formula; space group; method; unit cell volume (Z = 1) [Å³]; volume per atom [Å³]
CsCl-type LaHg; Pm-3m, #221; PBEsol; 56.56; 28.28